Within r2SCAN+rVV10, USc₃Rb₄Se₈ (R3̄m) is found to have a density of states at the Fermi level of 0.072 per eV per atom. Within r2SCAN, Al₂Au₁₀Ca (Fmmm) is found to have a worst-axis ρ0λ of 19.3 ×10⁻¹⁶ Ω m². Within r2SCAN+U, Co₄BiO₈ (C2/m) is found to have a Curie temperature TC of 46 K, a TMF of 63 K, a θCW of 63 K, a total magnon bandwidth W_mag of 55 meV, a spin wave stiffness D of 166 meV Å² and an Aex of 0.44 pJ/m. Within r2SCAN+rVV10, the (1 1 0) surface of SrCaC₂O₆ (Pmc2₁) is found to have a surface energy per unit area of 0.8 J/m^2.